HSE06 hybrid DFT gives the (010) surface of La2MgZnSe5 (Cmc21) (ending in Se over Se, from the bulk band edges) a surface EA of 4.48 eV.
r2SCAN meta-GGA predicts that the orthorhombic LaNiGa7(1 0 0) surface (Cmcm, no. 63) (no spin) has an E_vac − E_F of 4.11 eV.
r2SCANh, of the electrons alone, at long wavelengths gives YScN2 (R-3m) a double refraction of 0.011 and a refractive index n of 2.952.
HSE06 hybrid DFT predicts that tetragonal NaHg2GaS4 (I-42m, no. 121) has a mean atomic volume of 24.6 Å3/atom.
r2SCAN with spin–orbit coupling gives orthorhombic Cr2MnAuN (Pmm2, no. 25) a magnetic anisotropy constant K of 1.09 MJ/m³ and a magnetic anisotropy energy (MAE) of 0.15 meV per magnetic atom.
r2SCAN+DMFT at 600 K with a fixed double counting, paramagnetic predicts that tetragonal LiMn2SbN (P4/mmm, no. 123) (double counting: fixed, kelvin: 600) has a paramagnetic DMFT band gap of 0.0 eV and a maximum DMFT instantaneous local moment √⟨m_z²⟩ of 3.64 μ_B.
r2SCAN with spin–orbit coupling predicts that pyrite-type CdS2 (Pa-3) has a spin splitting ΔE_VB of 0.00 meV, a valence-band linear Rashba/Dresselhaus spin-splitting coefficient of 0.00 eV Å, a conduction band spin-splitting energy of 0.00 meV and a spin-splitting coefficient α_CB of 0.00 eV Å.
r2SCAN+rVV10 with independent particles and HSE06's gap, where absorption reaches 1 per μm predicts that monoclinic Ag2CdSnTe3S (Cm, no. 8) has a threshold energy hν for an absorption coefficient of 1 per micron of 0.72 eV.